According to r2SCAN+rVV10, Cl4KNaRb2 (space group Imma) has a m*_DOS (electrons) of 0.44 m₀, a 300 K effective density of conduction-band states NC of 7.2e+18 per cm³, an energy offset of the second conduction band from the first of 0.96 eV, a hole effective mass mh* of 4.0 m₀, a hole DOS effective mass of 7.1 m₀ and a NV (300 K) of 4.7e+20 per cm³.
At the r2SCAN+rVV10 level, C16H12Cl4N2O2 (space group C2/c) shows a m*_DOS (electrons) of 1.7 m₀, a 300 K effective density of conduction-band states NC of 5.6e+19 per cm³, an energy offset of the second conduction band from the first of 0.23 eV, a hole effective mass mh* of 13 m₀, a hole DOS effective mass of 8.8 m₀ and a NV (300 K) of 6.6e+20 per cm³.
At the r2SCAN+rVV10 level, Fr2P2S6 (space group Immm) shows a m*_DOS (electrons) of 3.4 m₀, a 300 K effective density of conduction-band states NC of 1.6e+20 per cm³, an energy offset of the second conduction band from the first of 0.67 eV, a hole effective mass mh* of 2.2 m₀, a hole DOS effective mass of 4.4 m₀ and a NV (300 K) of 2.3e+20 per cm³.
According to DFT (r2SCAN), RbAcHgO3 (space group P21/m) has a m*_DOS (electrons) of 0.76 m₀, a 300 K effective density of conduction-band states NC of 1.7e+19 per cm³, an energy offset of the second conduction band from the first of 0.16 eV, a hole effective mass mh* of 3.3 m₀, a hole DOS effective mass of 6.1 m₀ and a NV (300 K) of 3.7e+20 per cm³.
According to r2SCAN+rVV10, AsPSnSr2 (space group P21/m) has a m*_DOS (electrons) of 0.46 m₀, a 300 K effective density of conduction-band states NC of 7.9e+18 per cm³, an energy offset of the second conduction band from the first of 0.47 eV, a hole effective mass mh* of 1.0 m₀, a hole DOS effective mass of 1.4 m₀ and a NV (300 K) of 3.9e+19 per cm³.
At the DFT (r2SCAN) level, CdO6RuTe (space group P-31c) shows a m*_DOS (electrons) of 3.8 m₀, a 300 K effective density of conduction-band states NC of 1.8e+20 per cm³, an energy offset of the next same-spin conduction band of 0.38 eV, a hole effective mass mh* of 3.5 m₀, a hole DOS effective mass of 12 m₀ and a NV (300 K) of 1e+21 per cm³.
At the r2SCAN+rVV10 level, C12H10N6 (space group P-1) shows a m*_DOS (electrons) of 5.4 m₀, a 300 K effective density of conduction-band states NC of 3.2e+20 per cm³, an energy offset of the second conduction band from the first of 0.03 eV, a hole effective mass mh* of 12 m₀, a hole DOS effective mass of 11 m₀ and a NV (300 K) of 9.7e+20 per cm³.
At the r2SCAN+U level, Ba4Mn3O12Ti (space group R-3m) shows a m*_DOS (electrons) of 27 m₀, a 300 K effective density of conduction-band states NC of 3.5e+21 per cm³, an energy offset of the next same-spin conduction band of 0.00 eV, a hole effective mass mh* of 2.8 m₀, a hole DOS effective mass of 2.5 m₀ and a NV (300 K) of 1e+20 per cm³.